DFT results

RuRh3In4 intermetallic (No. 146) by r²SCAN+rVV10 -> total magnetic moment per atom 0.0 μB/atom
Ru2CoCu5 (P3m1) by DFT (r2SCAN) -> total magnetic moment per atom 0.4 μB/atom
ordered inverse spinel Mg2TiO4 by hybrid DFT (HSE06) -> total magnetic moment per atom 0.0 μB/atom
MnIrAsO6 (No. 163) by r²SCAN+U -> total magnetic moment per atom 0.3 μB/atom